Calculated properties

compound; symmetry; theory; result
rock-salt SnAs; Fm-3m; PBEsol, harmonic; "maximum phonon frequency (PBEsol) 163 cm⁻¹; GGA-PBEsol frequency of the leading phonon instability (negative, 0 if absent) 0 cm⁻¹; softest optical mode frequency at q = 0 in GGA-PBEsol (negative if unstable) 97 cm⁻¹; constant-volume heat capacity at 298 K (PBEsol, harmonic approximation) 48.6 J/(mol K); PBEsol tin phonon band center 95 cm⁻¹; DFT-PBEsol per-axis ⟨u²⟩^(1/2) of Sn at T = 298 K 0.101 Å"
LiCe₂HO₃; Immm, orthorhombic; PBEsol, harmonic; "maximum phonon frequency (PBEsol) 1464 cm⁻¹; GGA-PBEsol frequency of the leading phonon instability (negative, 0 if absent) 0 cm⁻¹; softest optical mode frequency at q = 0 in GGA-PBEsol (negative if unstable) 112 cm⁻¹; constant-volume heat capacity at 298 K (PBEsol, harmonic approximation) 130.2 J/(mol K)"